formula	space group	system	method	remark	result
4H-SiC	-	Ge–Ga complex (Ge_Si–Ga_Si)	hybrid DFT (HSE06)	-	net magnetic moment of the defect with charge 0 1 μ_B; net magnetic moment of the defect with charge -1 0 μ_B
GaN	-	H–Be complex (H_i–Be_Ga)	hybrid DFT (HSE06)	-	net magnetic moment of the defect with charge 0 0 μ_B
AlN	-	vacancy–Be complex (V_N–Be_Al)	hybrid DFT (HSE06)	-	net magnetic moment of the defect with charge +2 0 μ_B; net magnetic moment of the defect with charge +1 1 μ_B; net magnetic moment of the defect with charge 0 0 μ_B; net magnetic moment of the defect with charge -1 1 μ_B
Ge	-	As–Al complex (As_Ge–Al_Ge)	hybrid DFT (HSE06)	-	net magnetic moment of the defect with charge 0 0 μ_B
alpha-Al2O3	-	Mg–C complex (Mg_Al–C_Al)	hybrid DFT (HSE06)	-	net magnetic moment of the defect with charge +2 2 μ_B; net magnetic moment of the defect with charge +1 1 μ_B; net magnetic moment of the defect with charge 0 0 μ_B; net magnetic moment of the defect with charge -1 1 μ_B; net magnetic moment of the defect with charge -2 0 μ_B
bixbyite In2O3	-	vacancy–Mg complex (V_In–Mg_In)	hybrid DFT (HSE06)	-	net magnetic moment of the defect with charge 0 2 μ_B; net magnetic moment of the defect with charge -1 1 μ_B; net magnetic moment of the defect with charge -3 1 μ_B
GaSb	-	H–Be complex (H_i–Be_Ga)	hybrid DFT (HSE06)	-	net magnetic moment of the defect with charge 0 0 μ_B
ordered Hf0.5Zr0.5O2	Pc	Ta–Si complex (Ta_Hf–Si_Hf), ordered alloy	hybrid DFT (HSE06)	some electrons of Si_Hf–Ta_Hf(-2) may be the host's own	net magnetic moment of the defect with charge -2 1 μ_B
InGaZnO4	P2/m	vacancy–Al complex (V_Ga–Al_Zn), ordered alloy	hybrid DFT (HSE06)	Al_Zn–v_Ga(-2) can rearrange into a lower defect; Al_Zn–v_Ga can rearrange into a lower defect	net magnetic moment of the defect with charge -2 0 μ_B
ZnO	-	Si–Si complex (Si_Zn–Si_Zn)	hybrid DFT (HSE06)	Si_Zn–Si_Zn(+4) may not be converged	net magnetic moment of the defect with charge +4 0 μ_B
monoclinic ZrO2	-	F–N complex (F_i–N_O)	hybrid DFT (HSE06)	N_O–F_i(+3) can rearrange into a lower defect; the host may rearrange around N_O–F_i(+3); N_O–F_i can rearrange into a lower defect	net magnetic moment of the defect with charge +3 1 μ_B
cuprite (Cu2O)	-	vacancy–Cl complex (V_O–Cl_O)	hybrid DFT (HSE06)	-	net magnetic moment of the defect with charge +1 0 μ_B; net magnetic moment of the defect with charge 0 1 μ_B; net magnetic moment of the defect with charge -1 0 μ_B
GaP	-	Te–O complex (Te_P–O_P)	hybrid DFT (HSE06)	the host may rearrange around O_P–Te_P(0)	net magnetic moment of the defect with charge 0 0 μ_B
A-La2O3	-	C substituting for La (C_La)	hybrid DFT (HSE06)	a lower state of C_La(+2) may be missing; C_La can rearrange into a lower defect	net magnetic moment of the defect with charge +2 1 μ_B
diamond (C)	-	H–Ge complex (H_i–Ge_C)	hybrid DFT (HSE06)	-	net magnetic moment of the defect with charge +1 0 μ_B; net magnetic moment of the defect with charge -1 0 μ_B
ZnSe	-	vacancy–In complex (V_Zn–In_Zn)	hybrid DFT (HSE06)	-	net magnetic moment of the defect with charge 0 1 μ_B; net magnetic moment of the defect with charge -1 0 μ_B
α-quartz SiO2	P3221	Al on Si's site next to Hf on Si's site	hybrid DFT (HSE06)	-	net magnetic moment of the defect with charge 0 1 μ_B; net magnetic moment of the defect with charge -1 0 μ_B
cubic BAs	F-43m	C on As's site next to interstitial H	hybrid DFT (HSE06)	-	net magnetic moment of the defect with charge 0 0 μ_B; net magnetic moment of the defect with charge -1 1 μ_B
BN	F-43m	S on N's site	hybrid DFT (HSE06)	-	net magnetic moment of the defect with charge +1 0 μ_B
Si	-	C–P complex (C_i–P_Si)	hybrid DFT (HSE06)	-	net magnetic moment of the defect with charge +1 0 μ_B; net magnetic moment of the defect with charge 0 1 μ_B; net magnetic moment of the defect with charge -1 0 μ_B